First-principles data

compound; space group; theory; result
orthorhombic B2AlSb3; Imm2; DFT (r2SCAN); unit cell volume (12 atoms) 259.7 Å³
KMnH3; Pm-3m; DFT (r2SCAN); "unit cell volume (5 atoms) 61.70 Å³; volume per atom 12.34 Å³"
rhombohedral KSbCrO4; R-3; PBE+U; "unit cell volume (hexagonal axes) 715.7 Å³; number of atoms in the cell 42"
orthorhombic Pb3ZrTi2O9 (lead zirconium titanium oxide); Pmm2; DFT (r2SCAN); "unit cell volume 203.3 Å³; number of formula units Z 1; volume per atom 13.56 Å³"
orthorhombic Sc2NiAs (scandium nickel arsenide); Amm2; AM05; "unit cell volume 137.9 Å³; number of atoms in the cell 8"
tetragonal SrAu2Si2 (strontium gold silicide); I4/mmm; DFT-LDA; unit cell volume (10 atoms) 188.8 Å³
CmTc2O8; Fm-3m; DFT (r2SCAN); unit cell volume (44 atoms) 881.8 Å³
cubic LiNbRhTl intermetallic; F-43m; MS0; unit cell volume (16 atoms) 252.4 Å³
cubic CaF2; -; optB88-vdW; unit cell volume (12 atoms) 162.5 Å³
monoclinic PtAuIn3 intermetallic; P2/m; MACE-MPA-0 (machine-learned potential); unit cell volume (10 atoms) 218.8 Å³
gamma-Sn2Bi2O7; -; revTPSS; unit cell volume (Z = 8) 1209 Å³
wurtzite ZnSe; P63mc; DFT-LDA; "unit cell volume (Z = 2) 85.78 Å³; volume per atom 21.45 Å³"
MgZr3N4; Pm-3m; DFT (r2SCAN); unit cell volume (Z = 1) 93.44 Å³
cubic CaPdTe (calcium palladium telluride); F-43m; r2SCAN0; "unit cell volume 292.2 Å³; number of atoms in the cell 12"
Mg2SiO4; I-42d; DFT-LDA; "unit cell volume 296.2 Å³; number of formula units Z 4"
MgCd3Ti4N8; P1; DFT (PBEsol); "unit cell volume 214.2 Å³; number of formula units Z 1"
Cu2ZnSnS4; P-42m; DFT (r2SCAN); "unit cell volume 158.5 Å³; number of atoms in the cell 8"
simple cubic Sn; -; optB88-vdW; "unit cell volume 31.24 Å³; number of atoms in the cell 1; volume per atom 31.24 Å³"
tetragonal Ca2Cs2SbAs; P4mm; DFT (PBEsol); unit cell volume (6 atoms) 232.1 Å³
tetragonal Ag4CuAu3Sb4 (silver copper gold antimonide); I-42m; MACE-MPA-0 (machine-learned potential); "unit cell volume 517.7 Å³; number of formula units Z 2"
hexagonal Zr4C3Sb; P63/mmc; DFT (r2SCAN); "unit cell volume 247.7 Å³; number of formula units Z 2"
B2 ZnAu; Pm-3m; MACE-MPA-0 (machine-learned potential); unit cell volume (2 atoms) 32.31 Å³
AlB2-type ScB2; P6/mmm; DFT (PBEsol); "unit cell volume 29.49 Å³; number of formula units Z 1"
BiInO3; Pna21; DFT (r2SCAN); "unit cell volume 283.0 Å³; number of formula units Z 4"